{"compound": "NaRu(CO3)2", "space_group": "R-3", "method": "r²SCAN shifted to the HSE06 gap", "n_∞": 1.92, "ε_∞": 3.68, "refractive index at a wavelength of 589 nm": 2.01, "birefringence in the long-wavelength limit": 0.372, "double refraction for 589 nm light": 0.480, "photon energy at which the direct absorption coefficient reaches 1 μm⁻¹ [eV]": 2.56}
{"compound": "TbLa2Tl3S6", "space_group": "C2/m", "method": "r²SCAN+rVV10 shifted to the HSE06 gap", "n_∞": 2.54, "ε_∞": 6.46, "refractive index at a wavelength of 589 nm": 2.72, "birefringence in the long-wavelength limit": 0.025, "double refraction for 589 nm light": 0.033, "photon energy at which the direct absorption coefficient reaches 1 μm⁻¹ [eV]": 3.25}
{"compound": "SrTe3", "space_group": "P-421m", "method": "r²SCAN+rVV10 shifted to the HSE06 gap", "n_∞": 3.62, "ε_∞": 13.1, "refractive index at a wavelength of 589 nm": 5.30, "birefringence in the long-wavelength limit": 0.138, "double refraction for 589 nm light": 1.209, "photon energy at which the direct absorption coefficient reaches 1 μm⁻¹ [eV]": 1.53}
{"compound": "CrPS4", "space_group": "C2/m", "method": "r²SCAN+rVV10 shifted to the HSE06 gap", "n_∞": 2.59, "ε_∞": 6.73, "refractive index at a wavelength of 589 nm": 2.83, "birefringence in the long-wavelength limit": 0.373, "double refraction for 589 nm light": 0.507, "photon energy at which the direct absorption coefficient reaches 1 μm⁻¹ [eV]": 2.66}
{"compound": "double perovskite RhMgLa2O6", "method": "r²SCAN shifted to the HSE06 gap", "n_∞": 2.64, "ε_∞": 6.96, "birefringence in the long-wavelength limit": 0.264, "double refraction for 589 nm light": 0.569, "photon energy at which the direct absorption coefficient reaches 1 μm⁻¹ [eV]": 1.57}
{"compound": "Be2CeLiH8", "space_group": "P-3", "method": "r²SCAN shifted to the HSE06 gap", "n_∞": 1.84, "ε_∞": 3.38, "refractive index at a wavelength of 589 nm": 1.88, "birefringence in the long-wavelength limit": 0.016, "double refraction for 589 nm light": 0.025, "Abbe number V_d": 30}
{"compound": "La3SiN3Se2", "space_group": "R-3", "method": "r²SCAN shifted to the HSE06 gap", "n_∞": 2.43, "ε_∞": 5.92, "refractive index at a wavelength of 589 nm": 2.57, "birefringence in the long-wavelength limit": 0.001, "double refraction for 589 nm light": 0.005, "Abbe number V_d": 14}
{"compound": "VCdRbBr6", "space_group": "C2", "method": "r²SCAN+U+rVV10 shifted to the HSE06 gap", "n_∞": 1.83, "ε_∞": 3.36, "refractive index at a wavelength of 589 nm": 1.89, "birefringence in the long-wavelength limit": 0.039, "double refraction for 589 nm light": 0.053, "Abbe number V_d": 16}